According to HISS, Al₃PtIr₂ [Cmmm, #65] has a cell volume V (12 atoms) of 162.5 Å³.
According to r2SCAN meta-GGA, SrIn2O4 [Fd-3m] has a cell volume V (56 atoms) of 849.5 Å³.
At the DFT (PBE) level, ordered CuS₀.₅Se₀.₅ [P3m1, #156] shows a cell volume V (12 atoms) of 223.8 Å³ and a volume per atom of 18.65 Å³.
At the r2SCAN meta-GGA level, Ta₃B [P4₂/n, #86] shows a cell volume V (32 atoms) of 474.6 Å³.
At the r2SCAN meta-GGA level, MgHf₅ [P4/mmm, #123] shows a cell volume V (6 atoms) of 134.7 Å³.
At the r2SCAN+rVV10 level, Ru₂ZnTe₅ [Imm2, #44] shows a cell volume V (16 atoms) of 386.4 Å³.
According to r2SCAN+rVV10, C9H21ClF3N3Si [R3c] has a cell volume V (hexagonal axes) of 1865 Å³ and a number of atoms in the cell of 228.
At the DFT-LDA level, MoWS₂Te₂ [P3m1, #156] shows a cell volume V of 121.5 Å³ and a number of formula units Z of 1.